Ag3HgLi12 (Pm-3m) by SevenNet-l3i5 (machine-learned potential) → unit cell volume 275.3 Å³, number of formula units Z 1
monoclinic Bi23 Gd1 S6 Se30 (Cm) by r2SCAN+rVV10 → cell volume (Z = 2) 3571 Å³, volume per atom 29.76 Å³
tetragonal Br6 Tl4 Zn1 (P4/mnc) by r2SCAN+rVV10 → cell volume 666.8 Å³, number of formula units Z 2, volume per atom 30.31 Å³
orthorhombic Mo1 S4 Zr1 (Pmmn) by HSE06+D3(BJ) → cell volume V 224.0 Å³, number of atoms in the cell 12